Calculated properties

We ran PET-MAD-S 1.6 (machine-learned potential) on Ca2MgAsClI2 (Pm) and found that its formation energy is -1.57 eV atom⁻¹. When Ca2CoTaO6 (P21/m, #11) is calculated with r²SCAN, the formation energy is -2.79 eV atom⁻¹. When YB3O6 (Pca21, #29) is calculated with r²SCAN, the formation energy is -2.95 eV atom⁻¹. When Sr2IrGa3 (P63/mmc, #194) is calculated with r²SCAN, the formation energy is -0.57 eV atom⁻¹. We ran r²SCAN on SnTe2 (P-3m1, #164) (remark: doubtful: it includes the strain energy of another functional's geometry) and found that its formation energy is -0.11 eV atom⁻¹. When Ti2PtS2Se4 (P3m1) is calculated with rVV10, the formation energy is -0.91 eV atom⁻¹. When Ba4MgIr3O12 (R-3m, #166) is calculated with r²SCAN, the formation energy is -2.07 eV atom⁻¹. We ran r²SCAN on Mn3Sb (Cmcm, #63) and found that its formation energy is -0.06 eV atom⁻¹. We ran r2SCAN+rVV10 on RbMo2O2F9 (P2/c, #13) and found that its formation energy is -2.79 eV atom⁻¹. When La3Ag2Al (P-3m1, #164) is calculated with HSE06 (remark: doubtful: it includes the strain energy of another functional's geometry), the formation energy is -0.33 eV atom⁻¹. We ran r2SCAN-L on NbRuCuAl (F-43m, #216) and found that its formation energy is -0.31 eV atom⁻¹. When Nb6Cu7 (R-3m, #166) is calculated with PET-OMat-S (machine-learned potential), the formation energy is 0.03 eV atom⁻¹. When FrGaO2 (I-42d) is calculated with PBEsol, the formation energy is -1.77 eV atom⁻¹. When Sr2Pt4P3 (I-4m2, #119) is calculated with r²SCAN, the formation energy is -1.04 eV atom⁻¹. When Li2Te2O5 (P21/c, #14) is calculated with r2SCAN+rVV10, the formation energy is -1.58 eV atom⁻¹. We ran PBEsol on Ru2GeSb (Pmc21, #26) and found that its formation energy is -0.15 eV atom⁻¹.